First-principles data

Ta2AuMg (P4/mmm) was studied in PET-OMat-S (machine-learned potential), where its lowest zone-center optical phonon frequency (negative if imaginary) equals 81.33 1/cm.